Computed values

Sr₃Au₄In₂ (C2/m) was studied in DFT-r2SCAN, where its shear modulus equals 15.0 GPa, its Young's modulus equals 41.0 GPa, its Poisson ratio equals 0.37, its density equals 8.88 g/cm³, its hydrostatic bulk modulus equals 50.0 GPa and its universal anisotropy index equals 1.9.
HgBe₄Te₄ (R3m) was studied in DFT-r2SCAN, where its shear modulus equals 14 GPa and its Young's modulus equals 38 GPa.
Within DFT-PBEsol, Ti₄AlC₃ (P6₃/mmc) is found to have a shear modulus of 146 GPa and a Young's modulus of 347 GPa.
Within DFT-r2SCAN, copper manganese arsenide (Pnma) is found to have a shear modulus of 36 GPa and a Young's modulus of 97 GPa.
Within DFT-r2SCAN, Ti₃Fe₄Si₄ (Immm) is found to have a shear modulus of 88.0 GPa, a Young's modulus of 221 GPa, a Poisson ratio of 0.26, a density of 5.43 g/cm³, a hydrostatic bulk modulus of 152 GPa and a universal anisotropy index of 0.54.
Within r²SCAN+rVV10, PuBr3-type dysprosium trichloride is found to have a shear modulus of 19 GPa and a Young's modulus of 47 GPa.
Within DFT-r2SCAN, MoGa₄ (Im3̄m) is found to have a shear modulus of 68.1 GPa, a Young's modulus of 166 GPa, a Poisson ratio of 0.22, a density of 6.27 g/cm³, a hydrostatic bulk modulus of 98.7 GPa and a universal anisotropy index of 0.48.
Within DFT-r2SCAN, Mg₃Pd₃Zn₂ (Immm) is found to have a shear modulus of 44 GPa and a Young's modulus of 115 GPa.
Within DFT-r2SCAN, BaCa2MgPt (P4/mmm) is found to have a shear modulus of 17.1 GPa, a Young's modulus of 43.6 GPa, a Poisson ratio of 0.27, a density of 4.26 g/cm³, a hydrostatic bulk modulus of 32.3 GPa and a universal anisotropy index of 0.77.
CaRh₂Si₂ (I4/mmm) was studied in DFT-r2SCAN, where its shear modulus equals 83.7 GPa, its Young's modulus equals 207 GPa, its Poisson ratio equals 0.24, its density equals 6.04 g/cm³, its hydrostatic bulk modulus equals 129 GPa and its universal anisotropy index equals 0.27.
Within DFT-r2SCAN, Ca₃SbO₆ (R3̄) is found to have a shear modulus of 38.8 GPa, a Young's modulus of 104 GPa, a Poisson ratio of 0.34, a density of 3.90 g/cm³, a hydrostatic bulk modulus of 106 GPa and a universal anisotropy index of 0.20.
Within DFT-r2SCAN, Na₃PtIn (P6̄m2) is found to have a shear modulus of 10 GPa and a Young's modulus of 26 GPa.
Within DFT-r2SCAN, TiNiIrPt (Pmmm) is found to have a shear modulus of 139 GPa, a Young's modulus of 353 GPa, a Poisson ratio of 0.27, a density of 15 g/cm³, a hydrostatic bulk modulus of 257 GPa and a universal anisotropy index of 0.39.
Fe₂OF₃ (Imma) was studied in r²SCAN+U, where its shear modulus equals 46.8 GPa, its Young's modulus equals 126 GPa, its Poisson ratio equals 0.34, its density equals 4.41 g/cm³, its hydrostatic bulk modulus equals 131 GPa and its universal anisotropy index equals 1.3.
Within DFT-r2SCAN, Li₃LaGa₂ (C2/m) is found to have a shear modulus of 16 GPa and a Young's modulus of 42 GPa.
Within DFT-r2SCAN, Ca3AgGa3Ge2 (P-62m) is found to have a shear modulus of 42.9 GPa, a Young's modulus of 104 GPa, a Poisson ratio of 0.21, a density of 5.12 g/cm³, a hydrostatic bulk modulus of 59.6 GPa and a universal anisotropy index of 0.22.
Within r²SCAN+rVV10, CuInGeSe₄ (I4̄) is found to have a shear modulus of 20.3 GPa, a Young's modulus of 52.2 GPa, a Poisson ratio of 0.28, a density of 5.35 g/cm³, a hydrostatic bulk modulus of 39.9 GPa and a universal anisotropy index of 1.3.
NaLiHgO2 (P4/nmm) was studied in DFT-r2SCAN, where its shear modulus equals 19 GPa and its Young's modulus equals 51 GPa.
AgZn₂F₅ (Cmcm) was studied in DFT-r2SCAN, where its shear modulus equals 21.0 GPa, its Young's modulus equals 57.6 GPa, its Poisson ratio equals 0.37, its density equals 5.38 g/cm³, its hydrostatic bulk modulus equals 67.0 GPa and its universal anisotropy index equals 0.84.
Within DFT-r2SCAN, Mg2Ge2SbP3 (C2) is found to have a shear modulus of 30 GPa and a Young's modulus of 78 GPa.
Within DFT-r2SCAN, Pd8BiP2 (C2/m) is found to have a shear modulus of 35.6 GPa, a Young's modulus of 98.9 GPa, a Poisson ratio of 0.39, a density of 10.7 g/cm³, a hydrostatic bulk modulus of 149 GPa and a universal anisotropy index of 0.99.
Ta₃Si₂ (P4/mbm) was studied in r²SCAN+rVV10, where its shear modulus equals 133 GPa and its Young's modulus equals 334 GPa.
Within DFT-r2SCAN, YPt₇Sb₂ (I4/mmm) is found to have a shear modulus of 59.5 GPa, a Young's modulus of 160 GPa, a Poisson ratio of 0.35, a density of 15.2 g/cm³, a hydrostatic bulk modulus of 175 GPa and a universal anisotropy index of 0.65.
Within DFT-r2SCAN, C14 WBe2 (P63/mmc) is found to have a shear modulus of 186 GPa and a Young's modulus of 439 GPa.